{"formula": "Zr3TiN", "sg": "Pm-3m, #221", "xc": "r²SCAN", "E_hull [meV atom⁻¹]": 77, "atomisation energy per atom [eV atom⁻¹]": 6.09, "DOS at E_F [per eV per atom]": 0.58, "Sommerfeld constant without mass enhancement [mJ/(mol K²)]": 6.80, "crystal density [g/cc]": 6.09}
{"formula": "CuAu2Zn6", "sg": "C2/m, #12", "xc": "r²SCAN", "E_hull [meV atom⁻¹]": 39, "atomisation energy per atom [eV atom⁻¹]": 2.31, "DOS at E_F [per eV per atom]": 0.22, "Sommerfeld constant without mass enhancement [mJ/(mol K²)]": 4.59, "crystal density [g/cc]": 10.9, "formation energy per atom including spin-orbit coupling [eV atom⁻¹]": -0.146}
{"formula": "SrCrPu2N4", "sg": "Cmcm, #63", "xc": "r²SCAN", "E_hull [meV atom⁻¹]": 70, "atomisation energy per atom [eV atom⁻¹]": 5.09, "DOS at E_F [per eV per atom]": 0.39, "Sommerfeld constant without mass enhancement [mJ/(mol K²)]": 7.28, "crystal density [g/cc]": 9.29, "formation energy per atom including spin-orbit coupling [eV atom⁻¹]": -1.249}
{"formula": "LaPd2Cu", "sg": "Pnma, #62", "xc": "r²SCAN", "E_hull [meV atom⁻¹]": 21, "atomisation energy per atom [eV atom⁻¹]": 4.65, "DOS at E_F [per eV per atom]": 0.33, "Sommerfeld constant without mass enhancement [mJ/(mol K²)]": 3.08, "crystal density [g/cc]": 9.22}
{"formula": "Y8NiSn2", "sg": "C2/m, #12", "xc": "r²SCAN", "E_hull [meV atom⁻¹]": 113, "atomisation energy per atom [eV atom⁻¹]": 4.39, "DOS at E_F [per eV per atom]": 0.78, "Sommerfeld constant without mass enhancement [mJ/(mol K²)]": 20.1, "crystal density [g/cc]": 5.40, "formation energy per atom including spin-orbit coupling [eV atom⁻¹]": -0.382}
{"formula": "LaHfPt2Al", "sg": "I-4m2, #119", "xc": "r²SCAN", "E_hull [meV atom⁻¹]": 59, "atomisation energy per atom [eV atom⁻¹]": 6.17, "DOS at E_F [per eV per atom]": 0.74, "Sommerfeld constant without mass enhancement [mJ/(mol K²)]": 8.65, "crystal density [g/cc]": 11.45, "formation energy per atom including spin-orbit coupling [eV atom⁻¹]": -1.119}
{"formula": "CrTiTe4", "sg": "P2/m", "xc": "r2SCAN+rVV10", "E_hull [meV atom⁻¹]": 23, "atomisation energy per atom [eV atom⁻¹]": 3.70, "DOS at E_F [per eV per atom]": 0.34, "Sommerfeld constant without mass enhancement [mJ/(mol K²)]": 4.80, "crystal density [g/cc]": 6.16, "formation energy per atom including spin-orbit coupling [eV atom⁻¹]": -0.584}
{"formula": "Y5Fe2", "sg": "C2/c, #15", "xc": "r²SCAN", "E_hull [meV atom⁻¹]": 164, "atomisation energy per atom [eV atom⁻¹]": 4.12, "DOS at E_F [per eV per atom]": 1.11, "Sommerfeld constant without mass enhancement [mJ/(mol K²)]": 18.34, "crystal density [g/cc]": 4.93}
{"formula": "Sr3Pt5Al6", "sg": "Pmmn, #59", "xc": "r²SCAN", "E_hull [meV atom⁻¹]": 57, "atomisation energy per atom [eV atom⁻¹]": 4.91, "DOS at E_F [per eV per atom]": 0.48, "Sommerfeld constant without mass enhancement [mJ/(mol K²)]": 15.7, "crystal density [g/cc]": 8.05, "formation energy per atom including spin-orbit coupling [eV atom⁻¹]": -0.943}
{"formula": "Rb8Ru3O8", "sg": "C2/m, #12", "xc": "r2SCAN+rVV10", "E_hull [meV atom⁻¹]": 78, "atomisation energy per atom [eV atom⁻¹]": 3.86, "DOS at E_F [per eV per atom]": 0.55, "Sommerfeld constant without mass enhancement [mJ/(mol K²)]": 24.5, "crystal density [g/cc]": 4.15}
{"formula": "WCo3", "sg": "Pmmn", "xc": "r²SCAN", "E_hull [meV atom⁻¹]": 105, "atomisation energy per atom [eV atom⁻¹]": 5.43, "DOS at E_F [per eV per atom]": 0.68, "Sommerfeld constant without mass enhancement [mJ/(mol K²)]": 6.36, "crystal density [g/cc]": 12.9, "formation energy per atom including spin-orbit coupling [eV atom⁻¹]": 0.111}
{"formula": "Y2MgZn3Ga4", "sg": "P-4m2, #115", "xc": "r²SCAN", "E_hull [meV atom⁻¹]": 48, "atomisation energy per atom [eV atom⁻¹]": 3.05, "DOS at E_F [per eV per atom]": 0.23, "Sommerfeld constant without mass enhancement [mJ/(mol K²)]": 5.3, "crystal density [g/cc]": 6.03}
{"formula": "CrHf3S8", "sg": "R-3m, #166", "xc": "r2SCAN+rVV10", "E_hull [meV atom⁻¹]": 92, "atomisation energy per atom [eV atom⁻¹]": 5.52, "DOS at E_F [per eV per atom]": 0.50, "Sommerfeld constant without mass enhancement [mJ/(mol K²)]": 14.3, "crystal density [g/cc]": 5.41, "formation energy per atom including spin-orbit coupling [eV atom⁻¹]": -1.489}
{"formula": "RhIr2Zn8", "sg": "Immm, #71", "xc": "r²SCAN", "E_hull [meV atom⁻¹]": 49, "atomisation energy per atom [eV atom⁻¹]": 3.14, "DOS at E_F [per eV per atom]": 0.28, "Sommerfeld constant without mass enhancement [mJ/(mol K²)]": 7.3, "crystal density [g/cc]": 10.8, "formation energy per atom including spin-orbit coupling [eV atom⁻¹]": -0.269}
{"formula": "BaMg2Au2Ga2", "sg": "R-3m, #166", "xc": "r²SCAN", "E_hull [meV atom⁻¹]": 29, "atomisation energy per atom [eV atom⁻¹]": 3.14, "DOS at E_F [per eV per atom]": 0.58, "Sommerfeld constant without mass enhancement [mJ/(mol K²)]": 9.66, "crystal density [g/cc]": 7.35, "formation energy per atom including spin-orbit coupling [eV atom⁻¹]": -0.591}
{"formula": "Pd8PtAs2", "sg": "C2/m, #12", "xc": "r²SCAN", "E_hull [meV atom⁻¹]": 52, "atomisation energy per atom [eV atom⁻¹]": 4.25, "DOS at E_F [per eV per atom]": 0.59, "Sommerfeld constant without mass enhancement [mJ/(mol K²)]": 15.4, "crystal density [g/cc]": 11.81, "formation energy per atom including spin-orbit coupling [eV atom⁻¹]": -0.230}
{"formula": "Ni8Si2P", "sg": "C2/m, #12", "xc": "r²SCAN", "E_hull [meV atom⁻¹]": 40, "atomisation energy per atom [eV atom⁻¹]": 4.98, "DOS at E_F [per eV per atom]": 0.37, "Sommerfeld constant without mass enhancement [mJ/(mol K²)]": 9.6, "crystal density [g/cc]": 7.77}
{"formula": "SrCu2Zn", "sg": "R3m, #160", "xc": "r²SCAN", "E_hull [meV atom⁻¹]": 24, "atomisation energy per atom [eV atom⁻¹]": 2.90, "DOS at E_F [per eV per atom]": 0.44, "Sommerfeld constant without mass enhancement [mJ/(mol K²)]": 4.16, "crystal density [g/cc]": 5.63}
{"formula": "Eu5Rh2", "sg": "C2/c, #15", "xc": "r²SCAN", "E_hull [meV atom⁻¹]": 0.0, "atomisation energy per atom [eV atom⁻¹]": 3.49, "DOS at E_F [per eV per atom]": 0.87, "Sommerfeld constant without mass enhancement [mJ/(mol K²)]": 14.35, "crystal density [g/cc]": 7.78}
{"formula": "YPt2GaGe", "sg": "P4/nmm", "xc": "r²SCAN", "E_hull [meV atom⁻¹]": 16, "atomisation energy per atom [eV atom⁻¹]": 5.45, "DOS at E_F [per eV per atom]": 0.50, "Sommerfeld constant without mass enhancement [mJ/(mol K²)]": 5.90, "crystal density [g/cc]": 11.28, "formation energy per atom including spin-orbit coupling [eV atom⁻¹]": -0.992}
{"formula": "Rb2HgPtBr6", "sg": "Fm-3m", "xc": "r2SCAN+rVV10", "E_hull [meV atom⁻¹]": 77, "atomisation energy per atom [eV atom⁻¹]": 2.78, "DOS at E_F [per eV per atom]": 0.06, "Sommerfeld constant without mass enhancement [mJ/(mol K²)]": 1.4, "crystal density [g/cc]": 5.49, "formation energy per atom including spin-orbit coupling [eV atom⁻¹]": -1.026}
{"formula": "La3ZnN", "sg": "P4/mbm, #127", "xc": "r2SCAN+rVV10", "E_hull [meV atom⁻¹]": 38, "atomisation energy per atom [eV atom⁻¹]": 4.61, "DOS at E_F [per eV per atom]": 0.81, "Sommerfeld constant without mass enhancement [mJ/(mol K²)]": 9.60, "crystal density [g/cc]": 6.45}
{"formula": "Y6Ga2Al", "sg": "Immm, #71", "xc": "r²SCAN", "E_hull [meV atom⁻¹]": 0.0, "atomisation energy per atom [eV atom⁻¹]": 4.26, "DOS at E_F [per eV per atom]": 0.43, "Sommerfeld constant without mass enhancement [mJ/(mol K²)]": 9.18, "crystal density [g/cc]": 4.74}
{"formula": "La2YAg2Al7", "sg": "R-3m, #166", "xc": "r²SCAN", "E_hull [meV atom⁻¹]": 50, "atomisation energy per atom [eV atom⁻¹]": 4.03, "DOS at E_F [per eV per atom]": 0.33, "Sommerfeld constant without mass enhancement [mJ/(mol K²)]": 9.4, "crystal density [g/cc]": 5.19}
{"formula": "Mg2Pd6Au", "sg": "P42/mnm, #136", "xc": "r²SCAN", "E_hull [meV atom⁻¹]": 0.0, "atomisation energy per atom [eV atom⁻¹]": 3.95, "DOS at E_F [per eV per atom]": 0.43, "Sommerfeld constant without mass enhancement [mJ/(mol K²)]": 9.18, "crystal density [g/cc]": 10.55, "formation energy per atom including spin-orbit coupling [eV atom⁻¹]": -0.457}
{"formula": "CaLa2Co2", "sg": "Cmmm", "xc": "r²SCAN", "E_hull [meV atom⁻¹]": 84, "atomisation energy per atom [eV atom⁻¹]": 3.85, "DOS at E_F [per eV per atom]": 0.62, "Sommerfeld constant without mass enhancement [mJ/(mol K²)]": 7.30, "crystal density [g/cc]": 4.99}
{"formula": "Y3Ir3In2Sn", "sg": "Amm2, #38", "xc": "r²SCAN", "E_hull [meV atom⁻¹]": 2, "atomisation energy per atom [eV atom⁻¹]": 5.48, "DOS at E_F [per eV per atom]": 0.64, "Sommerfeld constant without mass enhancement [mJ/(mol K²)]": 13.59, "crystal density [g/cc]": 10.37, "formation energy per atom including spin-orbit coupling [eV atom⁻¹]": -0.823}
{"formula": "Nb2Ni3Rh3", "sg": "Pmmm, #47", "xc": "r²SCAN", "E_hull [meV atom⁻¹]": 9, "atomisation energy per atom [eV atom⁻¹]": 5.82, "DOS at E_F [per eV per atom]": 0.50, "Sommerfeld constant without mass enhancement [mJ/(mol K²)]": 9.52, "crystal density [g/cc]": 10.45}
{"formula": "Cs3Pb2NpSe6", "sg": "C2/m", "xc": "r2SCAN+rVV10", "E_hull [meV atom⁻¹]": 0.0, "atomisation energy per atom [eV atom⁻¹]": 3.70, "DOS at E_F [per eV per atom]": 0.30, "Sommerfeld constant without mass enhancement [mJ/(mol K²)]": 8.4, "crystal density [g/cc]": 6.23, "formation energy per atom including spin-orbit coupling [eV atom⁻¹]": -1.179}
{"formula": "YMgAg", "sg": "P-62m, #189", "xc": "r²SCAN", "E_hull [meV atom⁻¹]": 0.0, "atomisation energy per atom [eV atom⁻¹]": 3.19, "DOS at E_F [per eV per atom]": 0.79, "Sommerfeld constant without mass enhancement [mJ/(mol K²)]": 5.55, "crystal density [g/cc]": 5.21}
{"formula": "Sc6Cu5Si", "sg": "Cmmm, #65", "xc": "r²SCAN", "E_hull [meV atom⁻¹]": 30, "atomisation energy per atom [eV atom⁻¹]": 4.38, "DOS at E_F [per eV per atom]": 0.58, "Sommerfeld constant without mass enhancement [mJ/(mol K²)]": 16.4, "crystal density [g/cc]": 4.99}
{"formula": "colusite Cu13Ge3WS16", "xc": "r²SCAN", "E_hull [meV atom⁻¹]": 3, "atomisation energy per atom [eV atom⁻¹]": 4.00, "DOS at E_F [per eV per atom]": 0.29, "Sommerfeld constant without mass enhancement [mJ/(mol K²)]": 22.1, "crystal density [g/cc]": 4.91, "formation energy per atom including spin-orbit coupling [eV atom⁻¹]": -0.437}